First-principles data

We ran r2SCAN with HSE06 band edges on substitutional Se on the As site (SeAs) in ZrCuSiAs-type LaZnAsO (defect formation energy minimized over growth conditions) and found that its formation energy at the VBM for charge state +1 is -0.27 eV and its formation energy at the VBM for charge state 0 is 1.04 eV.

When a N vacancy defect (VN) in monoclinic Fr₄ReN₃ (C2/c) (Wyckoff 4e, x = 0, y = 0.85, z = 0.25, equilibrated with the competing phases the compound would decompose into) is calculated with r2SCAN+rVV10 with HSE06 band edges (remark: The perfect crystal gains by a distortion that a defect or a carrier set off in another calculation, so it is probably unstable at 0 K, and these numbers are for the undistorted form), the formation energy at the VBM for charge state +3 is 0.95 eV, the formation energy at the VBM for charge state +2 is 0.40 eV, the formation energy at the VBM for charge state +1 is 0.55 eV, the formation energy at the VBM for charge state 0 is 2.12 eV and the formation energy at the VBM for charge state -1 is 4.49 eV.

We ran r2SCAN with HSE06 band edges on substitutional Sb on the Se site (SbSe) in orthorhombic silver hexaselenohypodiphosphate (P2₁2₁2₁) (4a (0.08, 0.68, 0.04), allowed μ_i giving the lowest defect ΔH_f) and found that its formation energy at the VBM for charge state -1 is 2.12 eV.

We ran r2SCAN with HSE06 band edges on H in an interstitial position (Hᵢ) in barylite-1O (BaBe₂Si₂O₇) (defect formation energy minimized over growth conditions) and found that its formation energy at the VBM for charge state +1 is -2.09 eV, its formation energy at the VBM for charge state 0 is 3.64 eV and its formation energy at the VBM for charge state -1 is 7.46 eV.

We ran r2SCAN+rVV10 with HSE06 band edges on substitutional Co on the Sb site (CoSb) in antimonselite (antimony selenide) (Wyckoff 4c, x = 0.36, y = 0.25, z = 0.96, in the chemical potential limit that most favors the defect) and found that its formation energy at the VBM for charge state -4 is 6.00 eV.

When substitutional Cl on the O site (ClO) in triclinic Pb₂B₂O₅ (P1) (1a (0.9, 0.43, 0.41), allowed μ_i giving the lowest defect ΔH_f) is calculated with r2SCAN with HSE06 band edges, the formation energy at the VBM for charge state +1 is -1.17 eV and the formation energy at the VBM for charge state -1 is 5.40 eV.

We ran r2SCAN with HSE06 band edges on the B self-interstitial (Bᵢ) in orthorhombic lead tetraborate (Pmn2₁) (defect formation energy minimized over growth conditions) (remark: further charges may be stable) and found that its formation energy at the VBM for charge state +3 is -5.23 eV, its formation energy at the VBM for charge state +2 is -1.65 eV and its formation energy at the VBM for charge state +1 is 2.61 eV.

When an In antisite on the S site (InS) in orthorhombic strontium indium sulfide (Fddd) (lattice site 32h, frac. coords 0.02 -0.0 0.66, in the growth limit where the defect forms most readily) is calculated with r2SCAN+rVV10 with HSE06 band edges (remark: further charges may be stable), the formation energy at the VBM for charge state +1 is 0.44 eV, the formation energy at the VBM for charge state 0 is 2.79 eV, the formation energy at the VBM for charge state -1 is 5.24 eV, the formation energy at the VBM for charge state -2 is 8.50 eV and the formation energy at the VBM for charge state -3 is 11.54 eV.

We ran r2SCAN with HSE06 band edges on Zn on Mg's site in MgZn3O4 (Pmn21) (in the growth that favours it most) and found that its formation energy at the VBM for charge state 0 is -0.10 eV.

When substitutional F on the S site (FS) in chalcopyrite silver aluminum sulfide (defect formation energy minimized over growth conditions) is calculated with r2SCAN with HSE06 band edges, the formation energy at the VBM for charge state +1 is -0.03 eV, the formation energy at the VBM for charge state 0 is 2.66 eV and the formation energy at the VBM for charge state -1 is 4.49 eV.

When a Sc antisite on the Sr site (ScSr) in monoclinic Sr₃ScP₃ (P2₁/c) (at (0.31, 0.74, 0.79), Wyckoff 4e, for the growth condition that minimizes the defect's E_f) is calculated with r2SCAN+rVV10 with HSE06 band edges (remark: further charges may be stable), the formation energy at the VBM for charge state +1 is -0.54 eV and the formation energy at the VBM for charge state 0 is 1.30 eV.

When substitutional La on the Hg site (LaHg) in rhombohedral ordered Hg₀.₂₅Cd₀.₇₅Cl₂ (R3̄m) (Δμ from equilibrium with the host's decomposition products) is calculated with r2SCAN+rVV10 with HSE06 band edges, the formation energy at the VBM for charge state +1 is -1.01 eV and the formation energy at the VBM for charge state -1 is 5.52 eV.